| Formula | Space group | Theory | Unit-cell volume (18 atoms) [Å³] | Volume per atom [Å³] |
|---|---|---|---|---|
| monoclinic PtLi2Na2O4 | C2/m | r²SCAN | 201.4 | 11.19 |